Computed values

Calculations on hexagonal molybdenum dinitride (P-6m2) with PBEsol yield a unit cell volume of 27.96 Å³ and a number of formula units Z of 1. Calculations on triclinic Li4CrVTe2O12 (P1) with r2SCAN yield a volume of the conventional unit cell of 193.6 Å³ and a number of atoms in the cell of 20.